Compound; Space group; Functional; Result
In3Ga3WO12; R3; PBE; "unit cell volume (hexagonal axes) 673.2 Å³; number of formula units Z 3"
SrMg5Se2S4; C2; r2SCAN; "unit cell volume (Z = 2) 483.8 Å³; volume per atom 20.16 Å³"
InScO3; C2/m; PW91; "unit cell volume (20 atoms) 262.3 Å³; volume per atom 13.12 Å³"
Ni2H(OH); P-3m1; r2SCAN+rVV10; "unit cell volume 75.90 Å³; number of formula units Z 2"
ordered Hf0.25Zr0.75H2; I4/mmm; LDA; unit cell volume (24 atoms) 207.6 Å³
ordered In0.25Al0.75As; I4/mmm; PBEsol; "unit cell volume (16 atoms) 309.9 Å³; volume per atom 19.37 Å³"
Pt3NiGeSi3; Pm; PBEsol; unit cell volume (Z = 1) 115.8 Å³
ZnPo; P63mc; r2SCAN+SOC; unit cell volume (4 atoms) 128.4 Å³
δ-HfN; -; optB88-vdW; unit cell volume (Z = 4) 93.01 Å³
TiPt8; I4/mmm; r2SCAN; "unit cell volume (18 atoms) 272.7 Å³; volume per atom 15.15 Å³"
Cs2AgHgCl6; I4/mmm; r2SCAN+rVV10; "unit cell volume 579.6 Å³; number of formula units Z 2; volume per atom 28.98 Å³"
Pd5AgTe; P4/mmm; r2SCAN; unit cell volume (Z = 1) 120.1 Å³
CaNiIn2; Cmcm; r2SCAN; "unit cell volume (Z = 4) 341.0 Å³; volume per atom 21.31 Å³"
Cu3AlS4; I-42m; r2SCAN; "unit cell volume 286.4 Å³; number of formula units Z 2; volume per atom 17.90 Å³"
TiTe2; P6_3mc; HSE06+D3(BJ); "unit cell volume 149.5 Å³; number of formula units Z 2"
In2AsAl2P5; I-4m2; GFN1-xTB (tight binding); "unit cell volume 455.1 Å³; number of atoms in the cell 20"
epsilon-InSe; -; PET-OMat-S+D3(BJ) (machine-learned potential); "unit cell volume 234.3 Å³; number of atoms in the cell 8"
Li2CaSi3; P6/mmm; PBEsol; "unit cell volume (6 atoms) 96.54 Å³; volume per atom 16.09 Å³"
ordered Cs0.75Rb0.25Br; Cmmm; MS1; "unit cell volume 780.0 Å³; number of atoms in the cell 16"
NaTaO3; R3c; MACE-MPA-0 (machine-learned potential); unit cell volume (hexagonal axes, Z = 6) 367.6 Å³
U2PN2; I4/mmm; HSE06; unit cell volume (10 atoms) 153.3 Å³
HfTi2Cr; Immm; MACE-MPA-0 (machine-learned potential); "unit cell volume 133.3 Å³; number of formula units Z 2"
Ga3Se2; R-3m; r2SCAN; unit cell volume (hexagonal axes, Z = 3) 315.8 Å³
Ba3Ge2B6O16; P-1; r2SCAN; "unit cell volume (Z = 1) 321.3 Å³; volume per atom 11.90 Å³"
K3B2Nb3O12; P31m; SevenNet-l3i5 (machine-learned potential); unit cell volume (Z = 1) 278.3 Å³
Rh3Ge4; I41/a; LDA; unit cell volume (Z = 4) 430.1 Å³
BaIr2SnGe; P4/nmm; r2SCAN; "unit cell volume 227.1 Å³; number of formula units Z 2"
Pb4SSe3; Pmmm; PBEsol; "unit cell volume 221.9 Å³; number of formula units Z 1"
Li2TlAsTe4; I-42m; MACE-MPA-0 (machine-learned potential); "unit cell volume 503.8 Å³; number of atoms in the cell 16; volume per atom 31.49 Å³"
BaCa2Au4; Immm; r2SCAN+rVV10; unit cell volume (Z = 2) 364.6 Å³
scheelite-type ZrSiO4; -; MACE-MPA-0+D3(BJ) (machine-learned potential); unit cell volume (Z = 4) 242.1 Å³
CaSbBr; Fmmm; PBE; "unit cell volume 719.3 Å³; number of atoms in the cell 24"